{"formula": "Li2Ni12P7", "sg": "P-6", "xc": "r²SCAN+rVV10, from the optical spectrum", "plasma energy of the free electrons [eV]": 2.76}
{"formula": "C₅H₁₀Cl₂CuN₄", "sg": "#2", "xc": "HSE06", "theoretical band gap [eV]": 3.13}
{"formula": "Mg₂Rb₂O₃", "sg": "#14", "xc": "r²SCAN shifted to the HSE06 gap", "onset of direct absorption at 1 per μm [eV]": 4.79, "theoretical onset above band gap [eV]": 0.27, "onset of direct absorption at 10 per μm [eV]": 5.82, "direct absorption at 589 nm [per μm]": 0.00, "efficiency of an ideal solar cell 0.5 μm thick by direct absorption [%]": 0.0}
{"formula": "LaOF(001)/DyNiSb(100) interface", "xc": "r²SCAN+rVV10", "work of separation [J/m²]": 1.24, "shortest distance across [Å]": 2.22, "interface dipole [eV]": -1.15}
{"formula": "PdTa₂", "sg": "#140", "case": "at the lattice parameters of Ta₂Ni", "xc": "HSE06", "theoretical band gap [eV]": 0.00}
{"formula": "BiCr3(BO3)4", "sg": "R32", "case": "at 300 K", "xc": "r²SCAN+U", "frequency below which heat is carried (50%) [cm-1]": 82, "frequency below which heat is carried (90%) [cm-1]": 252}
{"formula": "KCr2SnO8", "sg": "P1", "xc": "r²SCAN+U", "mean Bader basin volume (K) [Å³]": 19.9, "mean Bader basin volume (Cr) [Å³]": 7.6, "mean Bader basin volume (Sn) [Å³]": 10.0, "mean Bader basin volume (O) [Å³]": 17.0}
{"formula": "Sn₆SiO₈", "sg": "#119", "case": "Re at the Sn position, site fraction 1/12", "xc": "r²SCAN", "net spin moment of the cell [μB]": 0.999, "largest spin moment on one atom [μB]": 0.927}
{"formula": "NpSeBr₉", "sg": "#11", "xc": "r²SCAN+rVV10", "energy above hull [meV/atom]": 19, "cohesive energy [eV/atom]": 2.68, "density [g/cm³]": 4.69, "formation energy with spin-orbit coupling [eV/atom]": -0.784}
{"formula": "In₄CdAs₄Se", "sg": "#160", "case": "conduction-band electrons", "xc": "r²SCAN + spin-orbit coupling", "remark": "The undoped crystal's own electrons and holes change the coefficient by 10 μV/K or more up to 10¹⁸ per cm³ at 600 K and up to 10¹⁸ at 900 K, and the second set's often at heavier doping and lower temperature too. Those values hang on the gap, and on giving electrons and holes the same relaxation time. r2SCAN usually makes a gap too narrow. HSE06 gives these bands a gap of 0.35 eV", "highest power factor over relaxation time (with a coefficient of at least 100 microvolt per K, 300 K) [×10¹⁰ W/(m K² s)]": 0.44, "highest power factor over relaxation time (with a coefficient of at least 100 microvolt per K, 600 K) [×10¹⁰ W/(m K² s)]": 1.5, "highest power factor over relaxation time (with a coefficient of at least 100 microvolt per K, 900 K) [×10¹⁰ W/(m K² s)]": 3.2}
{"formula": "NpNiBiO₆", "sg": "#163", "xc": "r²SCAN+U", "nearest neighbours (Np–O) [Å]": 2.02, "nearest neighbours (Ni–O) [Å]": 2.07, "nearest neighbours (Bi–O) [Å]": 2.36}
{"formula": "Al₇InN₂Sb₆", "sg": "#25", "case": "at the lattice parameters of InAl₇N₂As₆", "xc": "PBEsol", "density of states within about 0.4 eV of the Fermi level [states/eV per atom]": 0.414}
{"formula": "Hf2ZrPt4Sb4", "sg": "I-42m", "case": "N on Sb's site, site 4e at 0 0 0.27", "xc": "r²SCAN with HSE06 band edges", "remark": "further charges may be stable", "transition level above valence band (-1/-2) [eV]": 0.46, "transition level below conduction band (-1/-2) [eV]": 1.01}
{"formula": "Zn2VWO6", "sg": "P21/c", "xc": "r²SCAN+U", "nearest neighbours (W–O) [Å]": 1.90, "nearest neighbours (V–O) [Å]": 1.95, "nearest neighbours (Zn–O) [Å]": 1.99}
{"formula": "monoclinic Ga₂O₃", "case": "Hf at the Ga position complexed with C at the O position", "xc": "HSE06", "net spin moment (charge +1) [μB]": 0, "net spin moment (charge -1) [μB]": 0}
{"formula": "SnInBa", "sg": "#156", "xc": "r²SCAN", "absorption of a small sphere in water (400 to 700 nm) [μm²/μm³]": 14, "absorption of a small sphere in water (700 to 1350 nm) [μm²/μm³]": 4.8}